PET-OMAD-S (machine-learned potential) predicts that KZnAs [#194] has an elastic stiffness c44 of 14.54 GPa, a ν (Hill average) of 0.237, a longitudinal wave velocity of the polycrystalline aggregate of 4.169 km s⁻¹, a v$_t$ (polycrystal) of 2.449 km s⁻¹ and a θ$_D$ from elastic constants of 273.4 K.